## LiTlO (Pmmn, orthorhombic)
MACE-MPA-0 (machine-learned potential) results
remark: doubtful: it relaxed to a cell whose proportions differ from the given one's by over 8%
E_form: -1.3 eV per atom

## GaAsO₃ (Cm, monoclinic)
r2SCAN results
electron effective mass at 20° from c*: 0.36 m_0
electron effective mass along b: 0.38 m_0
me* (20° from [100]): 0.41 m_0

## LaPr(BO3)2 (P21/m)
HSE06 results
ρ: 5.20 g/cc
energy above the convex hull of competing phases: 15 meV atom⁻¹

## V3NiAl2C (Fd-3m)
r2SCAN results
cell volume per atom: 12 Å³ per atom